{"compound": "AgCuCdSiS4", "space_group": "I-4", "method": "r2SCAN meta-GGA", "cell volume V (16 atoms) [Å³]": 329.1, "volume per atom [Å³]": 20.57}
{"compound": "SnBe2GePAs3", "space_group": "No. 1", "method": "GGA-PBEsol", "volume of the conventional unit cell [Å³]": 161.7, "number of formula units Z": 1}
{"compound": "FeTmO3", "space_group": "No. 62", "method": "DFT-LDA", "unit cell volume (Z = 4) [Å³]": 190.2, "volume per atom [Å³]": 9.510}
{"compound": "NaMn4O8", "space_group": "C2/m", "method": "r2SCAN meta-GGA", "cell volume V [Å³]": 322.7, "number of formula units Z": 2}
{"compound": "VGe3", "space_group": "No. 223", "method": "SCAN", "remark": "doubtful", "unit cell volume (8 atoms) [Å³]": 129.2, "volume per atom [Å³]": 16.15}
{"compound": "Zn2CaF6", "space_group": "No. 162", "method": "r2SCAN meta-GGA", "unit cell volume (Z = 1) [Å³]": 116.7}
{"compound": "Al4Ni2PtW", "space_group": "No. 160", "method": "GGA-PBEsol", "cell volume V (hexagonal axes) [Å³]": 317.8, "number of formula units Z": 3, "volume per atom [Å³]": 13.24}
{"compound": "MgSr2F6", "space_group": "No. 164", "method": "r2SCAN0", "conventional cell volume (Z = 1) [Å³]": 110.9, "volume per atom [Å³]": 12.32}
{"compound": "Al3WHf2", "space_group": "No. 166", "method": "GGA-PBEsol", "cell volume V (hexagonal axes) [Å³]": 309.7, "number of atoms in the cell": 18}
{"compound": "Co2SbAs3", "space_group": "No. 2", "method": "GGA-PBE", "unit cell volume [Å³]": 202.0, "number of atoms in the cell": 12}
{"compound": "Pt5La", "space_group": "No. 191", "method": "SevenNet-l3i5 (machine-learned potential)", "volume of the conventional unit cell [Å³]": 114.7, "number of atoms in the cell": 6}
{"compound": "SnPtLa", "space_group": "No. 187", "method": "r2SCAN+rVV10", "unit cell volume (3 atoms) [Å³]": 74.16}
{"compound": "Mn2SSe", "space_group": "No. 156", "method": "GGA-PBEsol", "remark": "not the ground state", "unit-cell volume (4 atoms) [Å³]": 91.64}
{"compound": "BaZrO3", "space_group": "I4/mcm", "method": "CHGNet 0.3.0 (machine-learned potential)", "remark": "doubtful", "conventional cell volume [Å³]": 308.0, "number of formula units Z": 4}
{"compound": "Cu4RuTa", "space_group": "No. 216", "method": "SevenNet-0 (machine-learned potential)", "unit cell volume [Å³]": 308.6, "number of formula units Z": 4}
{"compound": "CuMgBa", "space_group": "No. 129", "method": "r2SCAN meta-GGA", "conventional cell volume [Å³]": 181.9, "number of atoms in the cell": 6, "volume per atom [Å³]": 30.31}
{"compound": "SnSr6GeNF", "space_group": "No. 216", "method": "SG4", "volume of the unit cell [Å³]": 1083, "number of atoms in the cell": 40}
{"compound": "pyrite-type SnO2", "space_group": "Pa-3", "method": "PET-OMAD-S (machine-learned potential)", "unit cell volume [Å³]": 133.5, "number of atoms in the cell": 12}
{"compound": "Mo5Nb2Ti", "space_group": "No. 139", "method": "GGA-PBEsol", "volume of the conventional unit cell [Å³]": 252.2, "number of formula units Z": 2}
{"compound": "Cs2AgCoI2Cl4", "space_group": "C2/m", "method": "r2SCAN meta-GGA", "volume of the unit cell [Å³]": 665.5, "number of atoms in the cell": 20}
{"compound": "Zn7HgS6Te2", "space_group": "No. 156", "method": "optB88-vdW", "cell volume [Å³]": 376.9, "number of formula units Z": 1}
{"compound": "Cd2Au2La", "space_group": "No. 139", "method": "PET-OMat-S (machine-learned potential)", "conventional cell volume (Z = 2) [Å³]": 241.1}
{"compound": "GaAgMg2Se4", "space_group": "No. 121", "method": "HSE06 hybrid DFT", "cell volume [Å³]": 412.2, "number of atoms in the cell": 16}
{"compound": "YPd2Sb", "space_group": "Fm-3m", "method": "r2SCAN meta-GGA", "volume of the unit cell [Å³]": 310.7, "number of formula units Z": 4}